- Rb3(CO3)F (R-3c), electrons: HSE06 + spin-orbit coupling S (900 K, doping 1e+18 cm⁻³) -551 μV K⁻¹, S (900 K, doping 1e+19 cm⁻³) -354 μV K⁻¹, S (900 K, doping 1e+20 cm⁻³) -169 μV K⁻¹
- SrCaMgSbAs (Cmc2₁), evaluated at temperature T = 600 K: r2SCAN+rVV10 frequency at which the normalised accumulated lattice thermal conductivity reaches 50% 44 1/cm, frequency at which the normalised accumulated lattice thermal conductivity reaches 90% 99 1/cm